Computed values

[HSE06] tetragonal DyNbO₄ (dysprosium niobium oxide) (No. 88): conventional cell volume (Z = 4) = 295.2 Å³
[r2SCAN] monoclinic Ca3 Mg1 O8 Si2 (No. 15): conventional cell volume = 656.3 Å³, number of atoms in the cell = 56
[r2SCAN] hexagonal Ag1 Cu1 Ir1 Mg3 Y3 (No. 174): conventional cell volume (9 atoms) = 196.8 Å³
[r2SCAN+rVV10] monoclinic In₃SnSe₆ (indium tin selenide) (No. 11): conventional cell volume (Z = 2) = 511.0 Å³
[r2SCANh] monoclinic Hg₂ZnTe₃ (mercury zinc telluride) (No. 9): conventional cell volume (Z = 4) = 785.0 Å³
[r2SCAN] cubic SrSnS₃ (strontium tin sulfide) (No. 221): conventional cell volume = 125.3 Å³, number of formula units Z = 1
[HSE06] monoclinic As5 Mo4 P1 (No. 8): conventional cell volume = 332.0 Å³, number of formula units Z = 2, volume per atom = 16.60 Å³
[PBEsol] tetragonal intermetallic VCrFe₅ (No. 107): conventional cell volume (Z = 2) = 156.1 Å³
[PBEsol] rhombohedral As1 In1 Pb1 Se1 (No. 160): conventional cell volume (hexagonal axes) = 396.9 Å³, number of atoms in the cell = 12, volume per atom = 33.07 Å³
[r2SCAN+U] CaNi3O7 (R-3): conventional cell volume (hexagonal axes) = 739.9 Å³, number of formula units Z = 6, volume per atom = 11.21 Å³
[r2SCAN] CsTcH8 (R3m): conventional cell volume (hexagonal axes) = 1231 Å³, number of atoms in the cell = 90
[HSEsol] tetragonal NaLiSnTe₂ (sodium lithium tin telluride) (No. 129): conventional cell volume (10 atoms) = 272.6 Å³, volume per atom = 27.26 Å³
[r2SCAN+rVV10] rhombohedral intermetallic NiRhAl₂ (No. 160): conventional cell volume (hexagonal axes) = 161.3 Å³, number of atoms in the cell = 12
[HSE06] orthorhombic Ca1 Mg4 Si2 Sn2 Sr1 (No. 38): conventional cell volume (20 atoms) = 494.9 Å³
[WC] tetragonal Se2 Si1 (No. 122): conventional cell volume = 303.6 Å³, number of atoms in the cell = 12
[r2SCAN+rVV10] monoclinic HgCdP₄ (mercury cadmium phosphide) (No. 7): conventional cell volume (12 atoms) = 274.8 Å³
[r2SCAN] monoclinic KCo₂Se₃ (potassium cobalt selenide) (No. 11): conventional cell volume = 264.2 Å³, number of atoms in the cell = 12
[r2SCAN] orthorhombic Gd2 Lu1 O7 Sb1 (No. 74): conventional cell volume (44 atoms) = 590.5 Å³
[HSE06] Ag3PSe4 (Pmn21): conventional cell volume = 404.8 Å³, number of formula units Z = 2
[r2SCANh] orthorhombic RbLiHfO₃ (rubidium lithium hafnium oxide) (No. 63): conventional cell volume (24 atoms) = 351.8 Å³, volume per atom = 14.66 Å³
[HSE06] trigonal Gd2 O2 Se1 (No. 164): conventional cell volume (Z = 1) = 90.20 Å³, volume per atom = 18.04 Å³
[PBEsol] orthorhombic Fe₁₁Ni₉Si₁₂ (iron nickel silicide) (No. 38): conventional cell volume = 700.8 Å³, number of atoms in the cell = 64, volume per atom = 10.95 Å³
[PBEsol] BaRuSbO6 (P312): conventional cell volume (Z = 1) = 137.7 Å³
[r2SCAN+rVV10] Ca3PbS4 (R-3m): conventional cell volume (hexagonal axes) = 569.5 Å³, number of formula units Z = 3
[PBEsol] trigonal LaHfNbO₆ (lanthanum hafnium niobium oxide) (No. 163): conventional cell volume (Z = 2) = 253.5 Å³, volume per atom = 14.09 Å³
[LDA] Tl5Bi3 (I4/mcm): conventional cell volume = 932.2 Å³, number of formula units Z = 4, volume per atom = 29.13 Å³
[r2SCAN+rVV10] tetragonal Hf₃Te (hafnium telluride) (No. 129): conventional cell volume = 190.4 Å³, number of atoms in the cell = 8
[r2SCAN+rVV10] triclinic As1 N35 Sb4 (No. 1): conventional cell volume = 590.0 Å³, number of atoms in the cell = 40
[SOGGA] CoPdSi (F-43m): conventional cell volume = 159.4 Å³, number of atoms in the cell = 12
[rMS-RPBEl] tetragonal CsAgZnSe₂ (cesium silver zinc selenide) (No. 119): conventional cell volume (10 atoms) = 287.4 Å³
[r2SCAN] SrPbLa8Si6O26 (P3): conventional cell volume = 594.3 Å³, number of atoms in the cell = 42
[r2SCAN] orthorhombic intermetallic Hf₃PdAl₃ (No. 63): conventional cell volume (Z = 4) = 510.2 Å³